Computed values

PET-MAD-S 1.6 (machine-learned potential) run on IrAuIn₄ (R3̄m) finished: unit cell volume (hexagonal axes, 18 atoms) = 405.7 Å³, volume per atom = 22.54 Å³
DFT (PBEsol) run on BaFe₂Se₄ (I4/m) (remark: not the ground state; doubtful) finished: unit cell volume (Z = 2) = 306.6 Å³
r2SCAN+D4 run on Mo₂TeS₃ (P3m1) finished: unit cell volume = 118.8 Å³, number of formula units Z = 1
r2SCAN meta-GGA run on Co₃TiSe₄ (P4̄) finished: unit cell volume = 173.8 Å³, number of formula units Z = 1
r2SCAN meta-GGA run on CaY₅ (Amm2) finished: unit cell volume = 414.0 Å³, number of formula units Z = 2, volume per atom = 34.50 Å³
r2SCAN meta-GGA run on TiO2 (Fd-3m) finished: unit cell volume = 584.3 Å³, number of formula units Z = 8
r2SCAN meta-GGA run on CaBi₂TeSe₃ (P2/m) finished: unit cell volume (Z = 2) = 433.2 Å³
DFT-LDA run on Mo₄ZnGaC₂ (P6̄m2) finished: unit cell volume (8 atoms) = 101.2 Å³, volume per atom = 12.65 Å³